When Mn3Fe4Co [P2/m] is calculated with GGA-PBEsol, the shortest Co–neighbor distance in the first coordination shell is 2.397 Å and the longest Co–X distance (X = first-shell neighbor) is 2.434 Å.